compound; space group; functional; result
TaNb3Co4P4; Pm; MACE-MPA-0 (machine-learned potential); "volume of the unit cell 153.6 Å³; number of formula units Z 1; volume per atom 12.80 Å³"
Tm3Li2PS4; P3m1; r2SCAN meta-GGA; "volume of the unit cell 209.1 Å³; number of atoms in the cell 10; volume per atom 20.91 Å³"
La2SnO5; Pbam; DFT (PBEsol); "volume of the unit cell 213.9 Å³; number of formula units Z 2"
elemental rubidium (Rb); Fm-3m; DFT (PBE); "volume of the unit cell 296.4 Å³; number of atoms in the cell 4"